Simulation summary

r2SCAN+U gives Ti₂Li₂K₃F₁₁ (space group C2/m) a bulk modulus K of 52 GPa. r2SCAN + spin-orbit coupling predicts that n-type carriers in CuRbO (space group I4/mmm) has a maximum PF/τ at room temperature with a Seebeck coefficient of at least 100 μV/K in magnitude of 5.4 ×10¹⁰ W/(m K² s). DFT (r2SCAN) gives Ca₂SF₂ (space group P-3m1) (strained +4.5% in shear between [0001] and [1-100]) a lowest optical-branch frequency at the BZ center (negative for an imaginary mode) of 149.6 cm^-1, a mean electronic dielectric constant ε_∞ of 3.176 and a mean long-wavelength refractive index of 1.782. DFT (r2SCAN) predicts that Ga₄IrRh₂Sr (space group R-3m) has an average Bader volume per Sr atom of 20.3 Å^3, an average Bader volume per Rh atom of 20.7 Å^3, an average Bader volume per Ir atom of 18.2 Å^3 and an average Bader volume per Ga atom of 15.7 Å^3.